We ran r²SCAN on ScMnNiSi2 (I-4m2, tetragonal) (remark: metallic, and in good metals electrons carry most of the heat) and found that its Pugh's ductility index (B/G) is 1.87, its longitudinal elastic wave velocity (vl) is 6.62 km/s, its transverse wave speed cT is 3.70 km/s, its average acoustic velocity is 4.12 km/s, its Debye temperature θD is 502 K and its κ_min is 1.3 W/m-K. We ran r²SCAN on a slab cut parallel to the (100) plane of Sc3SiN (about 9 Å thick (on the ordered crystal's own axes), with In for the outermost Sc) and found that its calculated band gap is 0.0 eV. We ran r²SCAN with HSE06 band edges on S on Cd's site in CdZn3S4 (P-43m) (in the growth that favours it most) and found that its defect formation energy at mid-gap is 2.27 eV. When Ca2RhPt3Ga4 (P-4m2) is calculated with r²SCAN, the electron occupation of the 4p subshell per gallium atom is 2.3 and the gallium 4p band centre (filled states only, Fermi level at zero) is -3.47 eV. When Hf4ZnGaC2 (P-6m2, hexagonal) is calculated with r²SCAN, the Im ε_inter at ħω = 0.5 eV is 27, the Im ε_inter at ħω = 0.75 eV is 28, the Im ε_inter at ħω = 1 eV is 33, the Im ε_inter at ħω = 1.25 eV is 26, the Im ε_inter at ħω = 1.5 eV is 19 and the Im ε_inter at ħω = 2 eV is 11. When Fe3Co4Ga (P4/mmm, tetragonal) is calculated with r²SCAN, from the Fermi surface, the average Drude plasma frequency is 5.66 eV. When gold monosulfide (AuS) (C2/m, monoclinic) (at 600 K) is calculated with r²SCAN+rVV10, the phononic part of the thermal conductivity is 5.8 W/m-K, the monoisotopic lattice thermal conductivity is 5.8 W/m-K, the polycrystalline lattice thermal conductivity (100 nm grain size) is 4.5 W/m-K, the lattice thermal diffusivity is 3.1 mm²/s, the constant-volume heat capacity is 1.87 MJ/(m³ K) and the heat-capacity-weighted mean anharmonic linewidth relative to frequency (%) is 1.6. When LaAu2Zn (Cmcm) is calculated with r²SCAN, the electron occupation of the 5d subshell per lanthanum atom is 2.3, the lanthanum 5d band centre (filled states only, Fermi level at zero) is -2.55 eV, the electron occupation of the 4f subshell per lanthanum atom is 0.2, the lanthanum 4f band centre (filled states only, Fermi level at zero) is -2.11 eV, the electron occupation of the 5d subshell per gold atom is 9.7 and the gold 5d band centre (filled states only, Fermi level at zero) is -4.85 eV.